Simulation summary

- Ba2ClNaO6 in Fm-3m, cubic: MACE-MPA-0 (machine-learned potential) unit cell volume 619.8 Å³, number of formula units Z 4, volume per atom 15.50 Å³
- AgCs2I6La in P-3m1, trigonal: HSE06 unit cell volume (Z = 1) 471.0 Å³
- Ba2SSe7Sr2Ti2 in P1, triclinic: PBEsol unit cell volume 399.9 Å³, number of atoms in the cell 14, volume per atom 28.56 Å³
- AgCa in Cmcm, orthorhombic: r²SCAN unit cell volume 215.1 Å³, number of formula units Z 4
- Mg2PtZn in P4/mmm, tetragonal: r2SCAN+SOC unit cell volume (Z = 1) 64.33 Å³
- B3Sc2W in Cmcm, orthorhombic: r²SCAN unit cell volume 285.1 Å³, number of atoms in the cell 24
- AuEuSb in P63/mmc, hexagonal: HSE06 unit cell volume 165.4 Å³, number of atoms in the cell 6
- Mo3Nb4Ta2W3 in Cm, monoclinic: r²SCAN unit cell volume 400.9 Å³, number of formula units Z 2, volume per atom 16.70 Å³
- LaPrSn6 in Amm2, orthorhombic: r²SCAN unit cell volume 465.9 Å³, number of atoms in the cell 16
- Al12Mo in Im-3, cubic: r2SCAN+rVV10 unit cell volume (26 atoms) 426.1 Å³
- AsGa4Te3 in Cmmm, orthorhombic: PET-OMAD-S (machine-learned potential) unit cell volume 365.9 Å³, number of atoms in the cell 16
- KNa3Ag2P2 in Pm: r²SCAN unit cell volume 186.6 Å³, number of atoms in the cell 8, volume per atom 23.32 Å³
- Cu2Sn2Sr in C2/m, monoclinic: r²SCAN unit cell volume 223.4 Å³, number of atoms in the cell 10
- Hf2NZr in Cmmm, orthorhombic: optB88-vdW unit cell volume (8 atoms) 141.2 Å³, volume per atom 17.65 Å³
- HfN in P63/mmc: PBE unit cell volume (Z = 2) 48.97 Å³
- Cd5PbTe6 in R3, rhombohedral: PBEsol unit cell volume (hexagonal axes) 1294 Å³, number of formula units Z 3
- CsS3Sn in P-1, triclinic: r2SCAN+rVV10 unit cell volume (10 atoms) 301.6 Å³
- AlN3ScY in Cmmm, orthorhombic: PBEsol unit cell volume 278.6 Å³, number of atoms in the cell 24
- As2Ga3In2Sb3 in R3m, rhombohedral: PBEsol unit cell volume (hexagonal axes, 30 atoms) 854.4 Å³
- RhS3Sm in Pnma, orthorhombic: r²SCAN unit cell volume 372.4 Å³, number of atoms in the cell 20
- Ti3ZrN4 in C2/m: PET-MAD-S 1.6 (machine-learned potential) unit cell volume 163.8 Å³, number of atoms in the cell 16
- CdIn2GeO6 in P-6m2: LDA unit cell volume (10 atoms) 126.8 Å³
- CsYGeS3 in P21/m: r2SCAN+rVV10 unit cell volume (12 atoms) 351.0 Å³
- Cd6PtSr in P4/mmm, tetragonal: PBEsol unit cell volume 192.6 Å³, number of atoms in the cell 8
- CoGe2V5 in P-4m2, tetragonal: r²SCAN unit cell volume (8 atoms) 102.4 Å³
- Fe5O6 in P21, monoclinic: r2SCAN+U unit cell volume 448.8 Å³, number of formula units Z 4, volume per atom 10.20 Å³
- Ag2Ni5 in C2/m, monoclinic: EAM (force field) unit cell volume (14 atoms) 184.7 Å³
- CuFePdPt in F-43m, cubic: r2SCAN+rVV10 unit cell volume 215.2 Å³, number of formula units Z 4
- BeSe3Zn2 in Imm2, orthorhombic: r2SCAN+D3(BJ)-ATM unit cell volume 245.9 Å³, number of formula units Z 2, volume per atom 20.50 Å³
- AsGaInP in Pmn21, orthorhombic: PBE unit cell volume (8 atoms) 200.2 Å³, volume per atom 25.02 Å³
- Ir2SmSn2 in I4/mmm, tetragonal: MACE-MPA-0 (machine-learned potential) unit cell volume 215.5 Å³, number of atoms in the cell 10
- TiCrAlC in P-6m2: r2SCAN+rVV10 unit cell volume 97.49 Å³, number of formula units Z 2, volume per atom 12.19 Å³